DFT-r2SCAN predicts that C2 Ca1 Fe1 Ir1 (Cm, #8) has a net magnetic moment of 0.00 μB/formula unit.
DFT-PBEsol gives Al3 Au2 Pb1 (P-3m1, #164) a magnetic moment of 0.00 μB/formula unit.
DFT-r2SCAN gives Cs2 Mn1 O4 Rb1 (Imm2, #44) a magnetic moment per formula unit of 2.0 μB.
DFT-PBEsol predicts that Cu6 Mn3 Ni6 Sc1 (R3, #146) (remark: another spin order may be lower) has a magnetic moment of 11.15 μB/formula unit.
r2SCAN+rVV10 predicts that Mn2 S5 Si1 Zn1 (Cmm2, #35) has a magnetic moment per formula unit of 0.00 μB.
r2SCAN+U predicts that TaVO4 (I41md) has a magnetic moment per formula unit of 2.00 μB.
DFT-PBEsol predicts that Mg1 Mo1 N5 Sc1 V2 (P6_3mc, #186) has a magnetic moment per formula unit of 0.00 μB.
optB86b-vdW gives Bi1 F1 Hg1 O1 Se1 (P4/nmm, #129) a total spin moment of 0.00 μB/formula unit.
DFT-r2SCAN predicts that Ge1 Mn4 Si1 Ta2 (P4/mmm, #123) (remark: doubtful: it relaxed to a cell whose proportions differ from the given one's by over 8%; another spin order may be lower) has a net magnetic moment of 8.06 μB per formula unit.
DFT-r2SCAN predicts that Al2 Co1 Fe4 Ti1 (R3m, #160) has a net magnetic moment of 9.18 μB/formula unit.
DFT-r2SCAN gives Nb1 P8 Pd1 (C2, #5) a total magnetic moment of 0.00 μB/formula unit.
DFT-r2SCAN predicts that Mn3 Zn1 (P4/nmm, #129) has a net magnetic moment of 0.00 μB per formula unit.
DFT-r2SCAN predicts that TaV2B4S (P-6m2) has a total spin moment of 0.00 μB/formula unit.
DFT-PBE gives Ge2 Mn6 Si1 Sn3 Y1 (P-6m2, #187) (remark: another spin order may be lower) a total spin moment of 12.03 μB/formula unit.
DFT-r2SCAN predicts that CsCl-type RuSi has a magnetic moment of 0.00 μB/formula unit.
DFT (LDA) gives half-Heusler ErNiSb (F-43m, #216) (remark: other calculations of this phase find no net moment) a magnetic moment per formula unit of 2.79 μB.
rVV10 predicts that Au1 Cu1 F4 (C2/m, #12) has a magnetic moment per formula unit of 0.00 μB.
r2SCAN+rVV10 predicts that Cu2 In1 La1 (Fm-3m, #225) has a M_tot of 0.00 μB per formula unit.
DFT-PBE gives Ga16 Ni7 Sc6 (Fm-3m, #225) a total magnetic moment per formula unit of 0.00 μB.
DFT-r2SCAN predicts that B2 Fe7 Sc3 (R-3m, #166) has a total spin moment of 12.63 μB per formula unit.
DFT-r2SCAN gives La3NiO4 (P-3m1) (remark: the magnetic order is undecided) a magnetic moment per formula unit of 0.13 μB.
DFT-r2SCAN gives Al4 Ga1 O20 Sb5 (I4_1md, #109) a net magnetic moment of 0.00 μB/formula unit.
DFT-PBEsol gives VO3 (P6322) (remark: another spin order may be lower) a magnetic moment of 1.0 μB per formula unit.
DFT-r2SCAN gives Li3 Nb1 O4 (P6_3mc, #186) a net magnetisation per formula unit of 0.00 Bohr magnetons.